First-principles data

crystal; space group; method; result
monoclinic AcWO4; C2/c; r2SCAN+U; "energy above hull (E_hull) 77 meV per atom; density 8.98 g/cc"
hexagonal CSi3; P-6m2; r2SCAN+rVV10; mean atomic volume 14.7 Å^3/atom
trigonal Ba3CuTe2O9; P-3m1; r²SCAN; incompressibility 119 GPa
rhombohedral Ca2Mg15In2; R-3m; r²SCAN; mean atomic volume 24.7 Å^3/atom